According to the study of adsorption in HSE06+D4 (starting from r2SCAN's structures), the (10-10) face of Zr$_5$GeSb$_3$ in P6$_3$/mcm has a hydrogen adsorption energy E$_{ads}$ at the HSE06-D4 level of -1.19 eV, an E$_{ads}$ of OH (HSE06+D4) of -2.17 eV and a HSE06-D4 adsorption energy of H relative to that of OH of 0.97 eV.
According to the study of adsorption in HSE06+D4 (starting from r2SCAN's structures), the (110) surface of K6Zn4O6(O2) in P-1 (slab: large) has a hydrogen adsorption energy E$_{ads}$ at the HSE06-D4 level of -1.70 eV.
According to the study of adsorption in HSE06+D4 (starting from r2SCAN's structures), the (001) face of zinc gallium tin antimonide (ZnGaSnSb$_3$) in Imm2 (remark: on one of two sides that nearly tie; at this coverage) has a hydrogen adsorption energy E$_{ads}$ at the HSE06-D4 level of 1.00 eV and a ΔE_H* − ΔE_N* at the HSE06-D4 level of -0.72 eV.